DFT results

With r2SCAN+rVV10, we obtain for Ra2N (radium nitride) in P63mc, no. 186 an interlayer sliding barrier of 0.06 meV/Å² and an energy barrier for interlayer sliding at the more resistant gap if two exist of 0.06 meV/Å².
Calculations on a Ba2ZrS4(001) [I4/mmm]/KPrS2(0001) [R-3m] junction with r2SCAN+rVV10 yield an interfacial work of separation of 0.22 J/m², a closest atomic contact across the interface of 3.11 Å and an interface dipole of 0.94 eV.
Calculations on the Li-Mo-Os-Al compound LiMoOsAl in F-43m, no. 216 ((001) plane strained biaxially by -1.2%) with hybrid DFT (HSE06) yield a lowest ω_opt(Γ) (< 0 if imaginary) of 177.8 cm^-1.
Calculations on Mg3HgO4 (magnesium mercury oxide) in Pmm2, no. 25 with DFT-PBEsol yield an E_form of -1.99 eV/atom.
With r2SCAN+rVV10, we obtain for the Rb-Au-Bi compound RbAuBi2 in P2/m, no. 10 a calculated E_gap with SO coupling of 0.00 eV.
Calculations on AgAuB2S4 in I-4 with TM (remark: doubtful: it includes the strain energy of another functional's geometry) yield an E_form of -0.16 eV/atom.
With DFT-PBEsol, we obtain for Ca5Tm10H4O10F16 in P-3m1, no. 164 (remark: 4f levels left out) a calculated E_g (direct) of 4.24 eV and a calculated E_gap with SO coupling of 3.54 eV.
With r2SCAN+D3(BJ), we obtain for a sheet of orthorhombic CuGeO3 in Pmma (2 layers) (remark: not the ground state) a total magnetic moment per atom of 0.20 Bohr magnetons per atom.